Calculated properties

HSE06 run on VIr4Ni3 [I4/mmm] finished: calculated electronic band gap = 0.00 eV